Ru2Si3 [I4/mmm]
functional: DFT-r2SCAN
formation energy from the elements: -0.36 eV/atom

Rb₅Pu₃O₁₂ [P6̄2m, #189]
functional: r²SCAN+U
formation energy from the elements: -2.40 eV/atom

RaGe₆N₈ [Imm2, #44]
functional: DFT-r2SCAN
formation energy from the elements: -0.34 eV/atom

cubic lead scandium tantalate [Fm3̄m, #225]
functional: DFT-HSE06
formation energy from the elements: -2.44 eV/atom

MnPd₄Al₃ [R3̄m, #166]
functional: DFT-r2SCAN
formation energy from the elements: -0.81 eV/atom

Heusler Pd₂MnIn
functional: DFT-r2SCAN
formation energy from the elements: -0.56 eV/atom

MnAl₅ [P6̄2m, #189]
functional: RPA@PBEsol
remark: doubtful: it includes the strain energy of another functional's geometry
formation energy from the elements: -0.12 eV/atom

NaSbOCl₄ [C2/m, #12]
functional: DFT (LDA)
formation energy from the elements: -1.32 eV/atom

La₂Ti₂O₇ (lanthanum dititanate) [Cmc2₁, #36]
functional: DFT-r2SCAN
formation energy from the elements: -3.63 eV/atom

Bi₂O₂.₂₅S₀.₇₅ [P2₁/c, #14], random alloy
functional: DFT-r2SCAN
remark: The cell didn't keep the structure that is given, since its atoms moved up to 1.2 Å from their sites, so its values are those of a distorted form
formation energy from the elements: -1.00 eV/atom

LiMn(SO₄)F [P1̄, #2]
functional: r²SCAN+U
formation energy from the elements: -2.17 eV/atom

YAl₃Te₆ [P2/m, #10]
functional: r²SCAN+rVV10
formation energy from the elements: -0.72 eV/atom

delafossite AgScO₂ [R3̄m, #166]
functional: DFT-r2SCAN
formation energy from the elements: -2.50 eV/atom

MgSc₂Te₄ [C2/m, #12]
functional: r²SCAN+rVV10
formation energy from the elements: -1.33 eV/atom

Li₃Y₄MgSn₄Bi₄ [Amm2, #38]
functional: r²SCAN+rVV10
formation energy from the elements: -0.63 eV/atom

Ni₃Sn(PO₄)₄ [Pm, #6]
functional: DFT-r2SCAN
formation energy from the elements: -1.89 eV/atom

Cs2Na2CeS4 [C2/m]
functional: r²SCAN+rVV10
formation energy from the elements: -1.61 eV/atom

NaBiCrMoO₈ [I4̄, #82]
functional: DFT-r2SCAN
formation energy from the elements: -1.93 eV/atom

Ta₃Co₄Ge₄ [Immm, #71]
functional: BEEF-vdW
formation energy from the elements: -0.24 eV/atom

Sr₃La₃Ge₄ [Amm2, #38]
functional: DFT-r2SCAN
formation energy from the elements: -0.76 eV/atom

α-WB [I41/amd]
functional: DFT-r2SCAN
formation energy from the elements: -0.38 eV/atom
measured: formation enthalpy = -66.1 kJ/mol (tetragonal, 298 K)

NaCu₂HgF₈ [I422, #97]
functional: DFT-r2SCAN
formation energy from the elements: -1.91 eV/atom

KInSe2 [I4/mcm]
functional: r²SCAN+rVV10
formation energy from the elements: -1.11 eV/atom

YSc₃ [Cmcm, #63]
functional: DFT-r2SCAN
formation energy from the elements: 0.04 eV/atom